Computed values

We ran r2SCAN+rVV10 on Li2HgSBr2 (space group Cmc21) and found that its cell volume V is 601.2 Å³ and its number of atoms in the cell is 24.
We ran DFT-HSE06 on CaHfIrGa (space group F-43m) and found that its cell volume V (Z = 4) is 282.9 Å³.
We ran MACE-MPA-0 (machine-learned potential) on MgPdCuGa (space group F-43m, cubic) and found that its cell volume V (Z = 4) is 238.2 Å³ and its volume per atom is 14.89 Å³.
When ReMo3SSe7 (space group Pm, monoclinic) is calculated with rev-vdW-DF2, the cell volume V is 240.9 Å³ and the number of formula units Z is 1.
When LuSbTe (space group P4/nmm) is calculated with r2SCAN+rVV10, the cell volume V (6 atoms) is 160.3 Å³.
We ran DFT-r2SCAN on LiSr4CeCd4As7 (space group R3m, rhombohedral) and found that its cell volume V (hexagonal axes) is 1335 Å³ and its number of atoms in the cell is 51.
We ran MACE-MPA-0 (machine-learned potential) on SrAg4Sb2 (space group R-3m, rhombohedral) and found that its cell volume V (hexagonal axes) is 502.6 Å³ and its number of formula units Z is 3.
We ran DFT-r2SCAN on lithium orthotellurate (space group R-3, rhombohedral) and found that its cell volume V (hexagonal axes) is 375.2 Å³, its number of atoms in the cell is 39 and its volume per atom is 9.620 Å³.
When SrYPtGa (space group Amm2, orthorhombic) is calculated with DFT-r2SCAN, the cell volume V (Z = 2) is 209.2 Å³.
When rock salt tin monophosphide is calculated with MS-B86bl, the cell volume V is 171.6 Å³ and the number of formula units Z is 4.
We ran SCAN+rVV10 on TiPt3 (space group I4/mmm, tetragonal) and found that its cell volume V (Z = 2) is 116.6 Å³.
When Cd6S5Se (space group P31m, trigonal) is calculated with Stillinger-Weber (force field), the cell volume V is 303.5 Å³, the number of formula units Z is 1 and the volume per atom is 25.29 Å³.
When NbVC (space group Pnma, orthorhombic) is calculated with SevenNet-l3i5 (machine-learned potential), the cell volume V (12 atoms) is 151.8 Å³.
When B6N5As (space group Cm) is calculated with PET-MAD-S 1.6 (machine-learned potential), the cell volume V is 169.2 Å³, the number of formula units Z is 2 and the volume per atom is 7.048 Å³.
We ran DFT-PBEsol on MoRu12 (space group Im-3, cubic) and found that its cell volume V (26 atoms) is 362.9 Å³.
We ran B3LYP on Yb2Ni12P7 (space group P-6) and found that its cell volume V is 267.1 Å³ and its number of formula units Z is 1.
When SrCaTi2O6 (space group Fm-3m, cubic) is calculated with DFT-PBEsol, the cell volume V is 465.3 Å³, the number of atoms in the cell is 40 and the volume per atom is 11.63 Å³.
When ZnCdHgAsI3 (space group Pm) is calculated with DFT-r2SCAN, the cell volume V (Z = 1) is 256.0 Å³.
When Li2AuI (space group Fm-3m, cubic) is calculated with DFT-HSE06, the cell volume V is 355.1 Å³ and the number of atoms in the cell is 16.
When B2 FeCo is calculated with DFT-PBE, the cell volume V is 22.95 Å³, the number of formula units Z is 1 and the volume per atom is 11.47 Å³.
We ran DFT-r2SCAN on TaMo (space group P4/nmm, tetragonal) and found that its cell volume V is 66.80 Å³ and its number of formula units Z is 2.
When Pd7AlGe2 (space group I4/mmm) is calculated with DFT-PBEsol, the cell volume V is 306.5 Å³ and the number of formula units Z is 2.
When BaHo2ZnO5 (space group Pnma, orthorhombic) is calculated with PBE+D3, the cell volume V is 492.1 Å³, the number of formula units Z is 4 and the volume per atom is 13.67 Å³.
When SrIn (space group Pm-3m, cubic) is calculated with r2SCAN+D3(BJ), the cell volume V is 65.13 Å³ and the number of atoms in the cell is 2.